Simulation summary

r²SCAN+rVV10 predicts that the tetragonal TiGa₃(112)/orthorhombic perovskite NaMgF₃(010) interface has a closest atomic contact across the interface of 2.10 Å and a potential step due to the interface dipole of 0.83 eV.
r²SCAN+D4 predicts that indium oxide (C2/m) (+3% uniaxial strain along [100], other dimensions held) has a strain energy per atom of 6.748 meV/atom and a uniaxial stress σ (positive in tension) of 5.474 GPa.